Calculated properties

[PBEsol] PtRh in No. 164: volume of the unit cell = 57.48 Å³, number of atoms in the cell = 4
[r2SCAN+D3(BJ)] LaAlTe3 in No. 156: unit cell volume (Z = 1) = 179.5 Å³
[rev-vdW-DF2] ZrV4W in No. 216: volume of the unit cell (Z = 4) = 361.7 Å³, volume per atom = 15.07 Å³
[r2SCANh] Li2Ti6O13 (lithium hexatitanate) in No. 12: unit cell volume (Z = 2) = 515.8 Å³
[PBE] rock salt magnesium sulfide: conventional cell volume (Z = 4) = 143.0 Å³
[LDA] InGaAsBi in No. 25: cell volume V (Z = 1) = 116.0 Å³, volume per atom = 28.99 Å³
[optPBE-vdW] Ag2CdSnS2Se2 in No. 1: unit cell volume (8 atoms) = 218.4 Å³
[PBEsol] NaAu2CdGe2 in No. 44: cell volume V = 236.1 Å³, number of formula units Z = 2, volume per atom = 19.67 Å³
[PBEsol] SrZnIn3 in No. 107: volume of the unit cell (Z = 2) = 252.2 Å³
[r2SCAN+rVV10] GeH4 in I-43m: unit-cell volume (10 atoms) = 141.9 Å³
[r2SCAN+rVV10] FrScPo2 in No. 194: conventional cell volume = 310.3 Å³, number of atoms in the cell = 8, volume per atom = 38.79 Å³
[r2SCAN] GdWRu2 in No. 225: unit cell volume = 270.9 Å³, number of formula units Z = 4, volume per atom = 16.93 Å³